DFT results

Compound  Space group  Functional  Result
SnNiAuIn  C2/m, No. 12  r²SCAN  unit-cell volume (Z = 4) 313.0 Å³
Hg₅STe₄  R3m, No. 160  LDA  unit-cell volume (hexagonal axes) 960.5 Å³; number of formula units Z 3; volume per atom 32.02 Å³